compound & space group & system & theory & remark & result \\
\hline
NaYIn2Cl6 & R3 & - & DFT-PBEsol & doubtful & reciprocal of the direction-averaged inverse hole effective mass 2.088 mₑ \\
YH2IO6 & P2_1/c & - & hybrid DFT (HSE06) & - & calculated smallest valence-to-conduction band separation at the same k-point 4.77 eV \\
Zr4InBiN2 & P-6m2 & - & DFT (r2SCAN) & - & G 42.1 GPa; Young's modulus (Y) 114 GPa; negative ratio of transverse to axial strain 0.36; mass per unit volume 8.34 g/cc; bulk modulus 133 GPa; elastic anisotropy (universal index) 1.4 \\
Zr3NiIr2ZnIn2 & Amm2 & - & DFT (r2SCAN) & - & calculated band-gap energy 0.00 eV \\
cubic antiperovskite Mn3AgN(110) surface & - & terminated by 2 Mn, with MnAgN beneath & DFT (r2SCAN) & - & work function Φ 3.96 eV \\
GeS2 & I-42d & - & rev-vdW-DF2 & - & net magnetization 0.00 μB/atom \\
Sr2PtZn & R3m & - & PET-OMAD-S (machine-learned potential) & - & E_form -0.58 eV/atom \\
CaYIrGa & Amm2 & - & DFT (r2SCAN) & - & average QTAIM atomic volume of Ca 14.5 Å³; average QTAIM atomic volume of Y 17.4 Å³; average QTAIM atomic volume of Ir 34.2 Å³; average QTAIM atomic volume of Ga 26.6 Å³ \\
Ca2PtGaO6 & R-3 & at 12 GPa & DFT (r2SCAN) & - & lowest zone-center optical phonon frequency (negative if imaginary) 75.92 cm⁻¹ \\
YHf4N6 & Cmcm & - & DFT (r2SCAN) & - & V/N 12.4 A^3/atom \\
Zr4CoPt & I422 & - & DFT (r2SCAN) & - & G 23.0 GPa; Young's modulus (Y) 64.9 GPa; negative ratio of transverse to axial strain 0.41; mass per unit volume 8.81 g/cc; bulk modulus 122 GPa; elastic anisotropy (universal index) 1.8 \\
SrLa2MgIr & P4/mmm & - & DFT (r2SCAN) & - & partial DOS of Sr 4d states at EF per eV and Sr atom 0.54; partial DOS of La 5d states at EF per eV and La atom 0.61; partial DOS of La 4f states at EF per eV and La atom 0.058; partial DOS of Ir 5d states at EF per eV and Ir atom 0.16 \\